DFT results

crystal & symmetry & theory & G [GPa] & Young's modulus E [GPa] \\
\hline
Rh4Ge3Sb6Se3 & R-3 & r²SCAN+rVV10 & 53 & 135 \\